Computed values

We ran r²SCAN+rVV10 on RbGaS2 (rubidium gallium sulfide) (C2/c) and found that its elastic shear modulus is 17.7 GPa, its elastic modulus is 45.3 GPa, its negative ratio of transverse to axial strain is 0.28, its density is 3.51 g/cc, its bulk modulus is 34.6 GPa and its A^U is 0.55. When NaLiMn2As2 (P4/nmm) is calculated with DFT (r2SCAN), the elastic shear modulus is 29 GPa and the elastic modulus is 71 GPa.